[r2SCAN+rVV10] Ba3Au2Zn2Sb4 in #164: density of states at the Fermi level = 0.038 per eV per atom
[DFT-r2SCAN] ThCuIn in F-43m: density of states at the Fermi level = 0.10 per eV per atom
[DFT-r2SCAN] NbV2Al in P4/mmm: density of states at the Fermi level = 0.24 per eV per atom
[DFT-r2SCAN] MgPd5P2 in #71: density of states at the Fermi level = 0.37 per eV per atom
[DFT-r2SCAN] Hf5Ge3P in #193: density of states at the Fermi level = 0.34 per eV per atom
[DFT-r2SCAN] RhBiAs in P21/c: density of states at the Fermi level = 0.061 per eV per atom
[DFT-r2SCAN] Nb6MoPt in #200: density of states at the Fermi level = 1.00 per eV per atom
[DFT-r2SCAN] Hf2In3 in #43: density of states at the Fermi level = 0.41 per eV per atom
[DFT-r2SCAN] CaAu8In3 in #160: density of states at the Fermi level = 0.50 per eV per atom
[DFT-r2SCAN] YRh2PtB in #123: density of states at the Fermi level = 0.038 per eV per atom
[r2SCAN+rVV10] CaAgSn2Se4 in P2/m: density of states at the Fermi level = 0.22 per eV per atom
[DFT-r2SCAN] Pu2Ti2O5Se2 in #139: density of states at the Fermi level = 0.069 per eV per atom
[DFT-r2SCAN] Li2MnSbSe4 in #10: density of states at the Fermi level = 0.42 per eV per atom
[DFT-r2SCAN] TiNi4Si2 in #136: density of states at the Fermi level = 0.66 per eV per atom
[DFT-r2SCAN] YFe4In in #216: density of states at the Fermi level = 0.45 per eV per atom
[DFT-r2SCAN] SrPt6Al12 in #166: density of states at the Fermi level = 0.12 per eV per atom
[DFT-r2SCAN] La2Cu4Ga3Ge in #115: density of states at the Fermi level = 0.49 per eV per atom
[DFT-r2SCAN] Sr3Ca12Ag in #123: density of states at the Fermi level = 1.17 per eV per atom
[DFT-r2SCAN] YCoZn in #38: density of states at the Fermi level = 0.65 per eV per atom
[r2SCAN+rVV10] CuScGeTe3 in #63: density of states at the Fermi level = 0.12 per eV per atom
[r2SCAN+U] FeP2O7 in P21/m: density of states at the Fermi level = 0.37 per eV per atom
[DFT-r2SCAN] LaNi2Al9 in #191: density of states at the Fermi level = 0.43 per eV per atom
[DFT-r2SCAN] NiAuZn in Cm: density of states at the Fermi level = 0.30 per eV per atom
[DFT-r2SCAN] HfTa4W in #12: density of states at the Fermi level = 1.17 per eV per atom